First-principles data

[r2SCAN] Sc5Ga2O2 (Imma, orthorhombic): electrical resistivity due to phonon scattering at 300 K in the direction of highest conductivity (r²SCAN plus any spin-orbit coupling correction) = 75.18 uOhm cm